First-principles data

PBEsol predicts that orthorhombic perovskite NaZnF3 has a cell volume V (20 atoms) of 234.9 Å³ and a volume per atom of 11.74 Å³.
PBE predicts that rhombohedral Au4 Be1 O6 (R-3m, No. 166) has a cell volume V (hexagonal axes) of 502.7 Å³ and a number of atoms in the cell of 33.
r2SCAN+SOC gives cubic In1 Pd1 Zr6 (Pm-3, No. 200) a cell volume V (8 atoms) of 171.1 Å³.
r2SCAN+rVV10 predicts that triclinic Cu2 Hg1 O4 (P-1, No. 2) has a cell volume V of 88.97 Å³ and a number of formula units Z of 1.
revTPSS predicts that tetragonal N2 Sr1 Ti1 (P4/nmm, No. 129) has a cell volume V (8 atoms) of 116.9 Å³.
r2SCAN gives Mo5Ge3 (I4/mcm) a cell volume V (Z = 4) of 481.0 Å³ and a volume per atom of 15.03 Å³.
r2SCAN+U predicts that CrV3O8 (C2) has a cell volume V (Z = 2) of 243.1 Å³.
r2SCAN predicts that cubic Hf1 In1 Rh1 Tc1 (F-43m, No. 216) has a cell volume V (16 atoms) of 269.1 Å³ and a volume per atom of 16.82 Å³.
r2SCAN predicts that orthorhombic B3 H8 Rb1 (Cmcm, No. 63) has a cell volume V of 499.2 Å³, a number of atoms in the cell of 48 and a volume per atom of 10.40 Å³.
r2SCAN predicts that β-PbO2 (P42/mnm) has a cell volume V of 85.10 Å³ and a number of formula units Z of 2.
r2SCAN gives hexagonal Pt2 Rh1 Sn3 Y3 (P-62m, No. 189) a cell volume V (Z = 1) of 192.2 Å³.
r2SCAN predicts that hexagonal Lu1 Na1 Se2 (P63/mmc, No. 194) has a cell volume V (Z = 2) of 201.7 Å³.
r2SCAN+U+rVV10 gives tetragonal Cl6 Cs2 Cu1 Pd1 (I4/mmm, No. 139) a cell volume V of 495.0 Å³, a number of atoms in the cell of 20 and a volume per atom of 24.75 Å³.
PBEsol gives orthorhombic Ir2 Ta1 (Pnma, No. 62) a cell volume V (12 atoms) of 181.1 Å³ and a volume per atom of 15.09 Å³.
PBE gives rhombohedral Co1 Mn1 P2 V2 (R3m, No. 160) a cell volume V (hexagonal axes, 18 atoms) of 231.4 Å³.
HSE06 predicts that tetragonal Be1 Cu2 (I4/mmm, No. 139) has a cell volume V of 62.70 Å³ and a number of formula units Z of 2.
r2SCAN predicts that YMg16Al12 (I-43m) has a cell volume V (58 atoms) of 1150 Å³.
r2SCAN predicts that orthorhombic Ga6 Mg1 Ru5 (Immm, No. 71) has a cell volume V (Z = 2) of 333.1 Å³ and a volume per atom of 13.88 Å³.
r2SCAN gives EuNiSi2 (Cmcm) (remark: not the ground state) a cell volume V (Z = 4) of 274.6 Å³.
PET-MAD-S 1.6+D3(BJ) (machine-learned potential) gives trigonal Al1 B1 N2 (P3m1, No. 156) a cell volume V (4 atoms) of 32.56 Å³.
PBEsol predicts that tetragonal Cd1 Pd3 Pt1 Zn1 (I4/mmm, No. 139) has a cell volume V (Z = 4) of 359.3 Å³.
r2SCAN predicts that cubic B1 Pb1 Ti3 (Pm-3m, No. 221) has a cell volume V (5 atoms) of 81.50 Å³.
r2SCAN+rVV10 gives Na2PaTe3 (C2/m) a cell volume V (24 atoms) of 774.0 Å³.
PBEsol gives TiCuSb (P63/mmc) a cell volume V of 99.75 Å³ and a number of atoms in the cell of 6.